Calculations on cubic CmPt2 in Fd-3m with DFT-HSE06 yield a calculated E_gap of 0.0 eV. With HSE06+D3, we obtain for a two-dimensional (2D) nanosheet of monoclinic Mo2SSe2Te in Cm (1 layer) a calculated min. direct gap of 1.936 eV. With DFT-HSE06, we obtain for a (110) slab of defect chalcopyrite zinc aluminum selenide (terminated by a half layer of AlSe2, with ZnAlSe2 beneath, from the bulk band edges) a surface ionisation energy of 7.2 eV. With DFT-r2SCAN, we obtain for Nb2Ir2SnSi in Pm a cell volume per atom of 19 Å3/atom. With r2SCAN with HSE06 band edges, we obtain for a K_Ba center in orthorhombic barium metasilicate (remark: further charges may be stable) an acceptor ionization energy (0/-1) of 1.45 eV and a charge-state transition level (0/-1) under the CBM of 4.93 eV. With r2SCAN+rVV10, we obtain for Sb2TeS2 in C2/m a calculated E_gap of 0.6 eV. With DFT-r2SCAN, we obtain for tetragonal Ga2MnV in P4/mmm a cell volume per atom of 14 Å3/atom. With DFT-r2SCAN, we obtain for cubic AlRhCoTi in F-43m an imaginary part of the dielectric constant due to interband transitions at 0.5 eV of 34, an imaginary part of the dielectric constant due to interband transitions at 0.75 eV of 22, an imaginary part of the dielectric constant due to interband transitions at 1 eV of 15, an imaginary part of the dielectric constant due to interband transitions at 1.25 eV of 13, an imaginary part of the dielectric constant due to interband transitions at 1.5 eV of 16 and an imaginary part of the dielectric constant due to interband transitions at 2 eV of 17. With RPBE, we obtain for monoclinic chromium(II) sulfide (CrS) in C2/c a formation energy per atom of -0.5 eV atom⁻¹. Experimentally, it has a formation enthalpy of -155.65 kJ/mol (monoclinic, 298 K). Calculations on Na5InO4 in Pmmn with r2SCAN+SOC yield a valence-band spin splitting of 0.00 meV, a valence-band spin-splitting strength α_v of 0.00 eV Å, a spin-orbit-induced spin splitting in the conduction band of 0.00 meV and a linear spin-splitting coefficient of the conduction band of 0.00 eV Å. With RPBE, we obtain for chalcopyrite silver aluminium sulfide a formation energy per atom of -0.7 eV atom⁻¹. With DFT-HSE06, we obtain for monoclinic indium selenide bromide (InSeBr) in C2/m a calculated E_gap of 2.3 eV. Calculations on orthorhombic BiCa4NTe in Cmcm (at 300 K) with r2SCAN+rVV10 yield a κ_ph of 3.4 W/(m·K), a κ_L (isotopically pure) of 3.4 W/(m·K), a lattice thermal conductivity κ_L for 100 nm grains of 2.1 W/(m·K), a thermal diffusivity of the lattice of 2.3 mm²/s, a constant-volume volumetric heat capacity ρc_v of 1.46 MJ/(m³ K) and a heat-capacity-weighted relative anharmonic linewidth (% of phonon frequency) of 2.2. Calculations on monoclinic Sc6Sb2AsSe3 in C2/m with DFT-r2SCAN yield an electric field gradient (EFG) V_zz at antimony nuclei of -0.94 ×10²¹ V/m², an asymmetry parameter of the electric field gradient at Sb of 0.15, an absolute value of the nuclear quadrupole coupling constant of antimony of 12.3 MHz, a highest zero-field quadrupole resonance frequency of the Sb nuclei of 3.68 MHz, an electric field gradient (EFG) V_zz at arsenic nuclei of -1.14 ×10²¹ V/m² and an asymmetry parameter of the electric field gradient at As of 0.65. Calculations on orthorhombic TaTiB in Cmcm with DFT-r2SCAN yield a real part of the relative permittivity at 633 nm of 2.3 and an absorptive part ε_2 of the complex permittivity for 633 nm light of 13. Calculations on a N_O center in monoclinic CdHgO2 in C2/m with r2SCAN with HSE06 band edges (remark: The perfect crystal gains by a distortion that a defect or a carrier set off in another calculation, so it is probably unstable at 0 K, and these numbers are for the undistorted form) yield an acceptor ionization energy (0/-1) of 1.62 eV and a charge-state transition level (0/-1) under the CBM of 0.31 eV.